Simulation summary

* Rh₂Ni₁₅La₂ (R3̄m, No. 166): DFT-r2SCAN occupation n_4d per Rh atom 8.3, mean energy of the filled rhodium 4d states measured from the Fermi level -2.97 eV
* MgNbPt6 (P4/mmm): DFT-r2SCAN occupation n_4d per Nb atom 4.0, mean energy of the filled niobium 4d states measured from the Fermi level -3.93 eV, occupation n_5d per Pt atom 9.0, mean energy of the filled platinum 5d states measured from the Fermi level -3.64 eV
* ZnTl₂CsF₅ (I4/mcm, No. 140): DFT-r2SCAN occupation n_3d per Zn atom 9.9, mean energy of the filled zinc 3d states measured from the valence band edge -4.25 eV, occupation n_2p per F atom 5.7, mean energy of the filled fluorine 2p states measured from the valence band edge -2.78 eV
* Sc₄SbTe₂Se (P2/m, No. 10): DFT-r2SCAN occupation n_5s per Te atom 1.7, mean energy of the filled tellurium 5s states measured from the Fermi level -12.59 eV, occupation n_5p per Te atom 4.7, mean energy of the filled tellurium 5p states measured from the Fermi level -4.19 eV, occupation n_4p per Se atom 4.7, mean energy of the filled selenium 4p states measured from the Fermi level -5.31 eV
* Al₂HgTe₃S (P1, No. 1): r2SCAN+rVV10 occupation n_5d per Hg atom 10, mean energy of the filled mercury 5d states measured from the valence band edge -6.56 eV, occupation n_3p per Al atom 1.8, occupation n_5s per Te atom 1.7, mean energy of the filled tellurium 5s states measured from the valence band edge -10.67 eV, occupation n_5p per Te atom 4.5
* Tl6SeI4 (P4/mnc): r2SCAN+rVV10 occupation n_6s per Tl atom 1.9, mean energy of the filled thallium 6s states measured from the valence band edge -4.52 eV, occupation n_6p per Tl atom 1.0, occupation n_4p per Se atom 4.5, mean energy of the filled selenium 4p states measured from the valence band edge -1.51 eV, occupation n_5p per I atom 5.2
* PtY₄Te₂S (P2/m, No. 10): r2SCAN+rVV10 occupation n_5p per Te atom 4.6, mean energy of the filled tellurium 5p states measured from the Fermi level -3.88 eV, occupation n_3p per S atom 4.7, mean energy of the filled sulfur 3p states measured from the Fermi level -5.10 eV
* CaC₂ (I4/mmm, No. 139): DFT-r2SCAN occupation n_2p per C atom 3.3, mean energy of the filled carbon 2p states measured from the valence band edge -2.13 eV
* Ag₂RuY₃ (P4/mmm, No. 123): DFT-r2SCAN occupation n_4d per Y atom 2.1, mean energy of the filled yttrium 4d states measured from the Fermi level -1.94 eV, occupation n_4d per Ru atom 7.5, mean energy of the filled ruthenium 4d states measured from the Fermi level -1.83 eV, occupation n_4d per Ag atom 9.7, mean energy of the filled silver 4d states measured from the Fermi level -5.31 eV
* SnAu₃Ca₂ (Pmm2, No. 25): DFT-r2SCAN occupation n_5d per Au atom 9.8, mean energy of the filled gold 5d states measured from the Fermi level -4.55 eV, occupation n_5s per Sn atom 1.7, mean energy of the filled tin 5s states measured from the Fermi level -7.46 eV, occupation n_5p per Sn atom 3.4, mean energy of the filled tin 5p states measured from the Fermi level -2.62 eV
* Nd₂O₂Te (I4/mmm, No. 139): DFT-r2SCAN occupation n_5p per Te atom 4.8, mean energy of the filled tellurium 5p states measured from the valence band edge -1.63 eV
* Al₂CuIr₂CrZr₂ (P4̄m2, No. 115): DFT-r2SCAN occupation n_4d per Zr atom 3.2, mean energy of the filled zirconium 4d states measured from the Fermi level -3.09 eV, occupation n_3d per Cr atom 5.0, mean energy of the filled chromium 3d states measured from the Fermi level -2.54 eV, occupation n_5d per Ir atom 8.0, mean energy of the filled iridium 5d states measured from the Fermi level -3.37 eV
* C₁₂H₁₄Cu₃N₁₆O₆ (P1̄, No. 2): r2SCAN+rVV10 occupation n_3d per Cu atom 9.3, mean energy of the filled copper 3d states measured from the valence band edge -2.40 eV, occupation n_2p per C atom 2.4, mean energy of the filled carbon 2p states measured from the valence band edge -5.78 eV, occupation n_2p per O atom 4.8, mean energy of the filled oxygen 2p states measured from the valence band edge -4.08 eV
* LaSe₂H₂Cl (P2₁/m, No. 11): DFT-r2SCAN occupation n_5d per La atom 1.6, occupation n_4f per La atom 0.2, mean energy of the filled lanthanum 4f states measured from the valence band edge -1.82 eV, occupation n_1s per H atom 0.6, mean energy of the filled hydrogen 1s states measured from the valence band edge -4.66 eV, occupation n_4p per Se atom 4.5
* PdRh₅Ta₆ (Immm, No. 71): DFT-r2SCAN occupation n_5d per Ta atom 3.9, mean energy of the filled tantalum 5d states measured from the Fermi level -2.61 eV, occupation n_4d per Rh atom 8.2, mean energy of the filled rhodium 4d states measured from the Fermi level -3.16 eV, occupation n_4d per Pd atom 9.1, mean energy of the filled palladium 4d states measured from the Fermi level -4.06 eV
* Pd₃KRb₄F₁₂ (Im3̄m, No. 229): DFT-r2SCAN occupation n_4p per Rb atom 6.0, mean energy of the filled rubidium 4p states measured from the Fermi level -9.94 eV, occupation n_3p per K atom 5.9, mean energy of the filled potassium 3p states measured from the Fermi level -11.80 eV, occupation n_4d per Pd atom 8.2, mean energy of the filled palladium 4d states measured from the Fermi level -2.61 eV
* In₄Hg₃I₄ (P1̄, No. 2): r2SCAN+rVV10 occupation n_5d per Hg atom 10, mean energy of the filled mercury 5d states measured from the valence band edge -6.49 eV, occupation n_5s per In atom 1.8, mean energy of the filled indium 5s states measured from the valence band edge -3.72 eV, occupation n_5p per In atom 1.4, occupation n_5p per I atom 5.2
* Sn₃Mo₂Zr₄C₃ (C2/c, No. 15): DFT-r2SCAN occupation n_5p per Sn atom 2.7, mean energy of the filled tin 5p states measured from the Fermi level -3.40 eV, occupation n_2p per C atom 3.2, mean energy of the filled carbon 2p states measured from the Fermi level -4.20 eV
* AcLa₂Cs₃Se₆ (C2/m, No. 12): r2SCAN+rVV10 occupation n_5p per Cs atom 6.0, mean energy of the filled cesium 5p states measured from the valence band edge -7.75 eV, occupation n_5d per La atom 1.7, occupation n_4f per La atom 0.2, mean energy of the filled lanthanum 4f states measured from the valence band edge -0.49 eV, occupation n_6d per Ac atom 1.8
* InPd₄Ca₂As₃ (P4̄m2, No. 115): DFT-r2SCAN occupation n_4d per Pd atom 9.3, mean energy of the filled palladium 4d states measured from the Fermi level -3.35 eV, occupation n_5s per In atom 1.2, mean energy of the filled indium 5s states measured from the Fermi level -5.83 eV, occupation n_5p per In atom 2.1, occupation n_4s per As atom 1.7
* AlGa₃Zn₄La₂ (P4̄m2, No. 115): DFT-r2SCAN occupation n_4s per Ga atom 1.3, mean energy of the filled gallium 4s states measured from the Fermi level -6.51 eV, occupation n_4p per Ga atom 2.8, mean energy of the filled gallium 4p states measured from the Fermi level -2.55 eV, occupation n_3p per Al atom 2.5, mean energy of the filled aluminum 3p states measured from the Fermi level -3.01 eV
* Cd₂TlCs₃Br₈ (P3̄m1, No. 164): r2SCAN+rVV10 occupation n_5p per Cs atom 6.0, mean energy of the filled cesium 5p states measured from the valence band edge -7.41 eV, occupation n_6s per Tl atom 1.9, mean energy of the filled thallium 6s states measured from the valence band edge -3.37 eV, occupation n_6p per Tl atom 0.9, occupation n_4d per Cd atom 10
* Ga₃ZnMg₃Ge₂ (P6̄2m, No. 189): DFT-r2SCAN occupation n_4s per Ge atom 1.5, mean energy of the filled germanium 4s states measured from the Fermi level -8.87 eV, occupation n_4p per Ge atom 3.5, mean energy of the filled germanium 4p states measured from the Fermi level -3.39 eV
* ScFeRuP2 (I-4m2): DFT-r2SCAN occupation n_3d per Sc atom 1.9, mean energy of the filled scandium 3d states measured from the Fermi level -2.66 eV, occupation n_3d per Fe atom 7.1, mean energy of the filled iron 3d states measured from the Fermi level -1.90 eV, occupation n_4d per Ru atom 7.5, mean energy of the filled ruthenium 4d states measured from the Fermi level -3.62 eV
* SnAg₈Te₆ (Pmn2₁, No. 31): r2SCAN+rVV10 occupation n_4d per Ag atom 9.9, mean energy of the filled silver 4d states measured from the valence band edge -4.06 eV, occupation n_5s per Sn atom 1.3, mean energy of the filled tin 5s states measured from the valence band edge -8.34 eV, occupation n_5p per Sn atom 2.3, occupation n_5s per Te atom 1.8
* AuAgMg₄ (C2/m, No. 12): DFT-r2SCAN occupation n_4d per Ag atom 9.9, mean energy of the filled silver 4d states measured from the Fermi level -5.47 eV, occupation n_5d per Au atom 9.8, mean energy of the filled gold 5d states measured from the Fermi level -5.21 eV
* Al₃Au₄La₂ (Cmce, No. 64): DFT-r2SCAN occupation n_3p per Al atom 2.3, mean energy of the filled aluminum 3p states measured from the Fermi level -3.26 eV
* C₁₄H₁₀Cl₄FeO₂S₇ (P1̄, No. 2): r2SCAN+rVV10 occupation n_3d per Fe atom 6.0, mean energy of the filled iron 3d states measured from the valence band edge -5.01 eV, occupation n_1s per H atom 0.7, mean energy of the filled hydrogen 1s states measured from the valence band edge -5.89 eV, occupation n_2p per C atom 2.6, mean energy of the filled carbon 2p states measured from the valence band edge -5.96 eV
* InRbO (C2/m, No. 12): r2SCAN+rVV10 occupation n_4p per Rb atom 5.9, mean energy of the filled rubidium 4p states measured from the valence band edge -11.96 eV, occupation n_5s per In atom 1.3, mean energy of the filled indium 5s states measured from the valence band edge -3.75 eV, occupation n_5p per In atom 1.2, mean energy of the filled indium 5p states measured from the valence band edge -2.35 eV
* ZnPt₃ (Cmmm, No. 65): DFT-r2SCAN occupation n_5d per Pt atom 9.0, mean energy of the filled platinum 5d states measured from the Fermi level -3.46 eV, occupation n_3d per Zn atom 10, mean energy of the filled zinc 3d states measured from the Fermi level -7.35 eV
* CeSb₂ (Cmce, No. 64): r2SCAN+rVV10 occupation n_5d per Ce atom 2.2, mean energy of the filled cerium 5d states measured from the Fermi level -2.49 eV, occupation n_4f per Ce atom 1.1, mean energy of the filled cerium 4f states measured from the Fermi level -0.35 eV, occupation n_5s per Sb atom 1.6, mean energy of the filled antimony 5s states measured from the Fermi level -9.02 eV
* AlZnTiZr (P4mm, No. 99): DFT-r2SCAN occupation n_4d per Zr atom 3.4, mean energy of the filled zirconium 4d states measured from the Fermi level -1.74 eV, occupation n_3d per Ti atom 3.0, mean energy of the filled titanium 3d states measured from the Fermi level -1.57 eV, occupation n_3d per Zn atom 9.9, mean energy of the filled zinc 3d states measured from the Fermi level -7.26 eV